Crystal  Functional  Result
zincblende ZnSe  PBE+D3(BJ)  cell volume V (8 atoms) 181.1 Å³
rocksalt VN  WC  cell volume V (Z = 4) 68.56 Å³